DFT results

| Compound | Symmetry | Theory | Volume of the unit cell (10 atoms) [Å³] |
|---|---|---|---|
| TiFe2BaO6 | P4/mmm | MACE-MPA-0 (machine-learned potential) | 119.0 |